First-principles data

| Crystal | Space group | Theory | Result |
|---|---|---|---|
| La2CdSi2 | P4/mbm | r2SCAN | ħω_p (r²SCAN) 2.48 eV; 300 K resistivity of 8-nm-wide square nanowires calculated with the r²SCAN functional 84.4 μΩ cm; phonon contribution to the resistivity at 77 K (Ziman formula, r2SCAN meta-GGA) 12.72 μΩ cm; electron transport lifetime τtr at 300 K (Drude model, r2SCAN) 10.9 fs; relative temperature coefficient of the electron-phonon resistivity, d(ln ρ)/dT, at 300 K 0.359 % per K; resistivity anisotropy ρ_max/ρ_min (r2SCAN) 1.07 |
| NTaTi | P3m1 | the bands' velocities (r2SCAN, with PBEsol's spin-orbit correction) | ħω_p (r²SCAN) 3.21 eV |
| Ir2SrTa2 | I4/mmm | the bands' velocities (r2SCAN, with PBEsol's spin-orbit correction) | ħω_p (r²SCAN) 3.78 eV |